DFT results

When strontium zirconium oxide (Sr<sub>6</sub>ZrO<sub>8</sub>) (Fm-3m, no. 225) is calculated with r2SCAN, the highest mode slope is 3.4 cm-1/GPa, the highest mode Gruneisen parameter is 0.55, the least Gruneisen parameter of modes from 50 cm-1 is 0.55 and the bulk modulus is 93 GPa.